First-principles data

Sr3MnFeO7 (strontium manganese iron oxide) in #63
functional: HSE06
remark: not the ground state
magnetic moment per formula unit: 7.00 μB

NiRhGe4 (nickel rhodium germanide) in #123
functional: r2SCAN
total spin moment per formula unit: 0.00 μB